formula	space group	functional	remark	E_mix (ref. Sr2AlTaO6 and Pb2AlTaO6, both Fm-3m) [meV/atom]
SrPbAlTaO6	F-43m, cubic	HSE06	doubtful: the cell and its end members may not have kept one structure	-0.444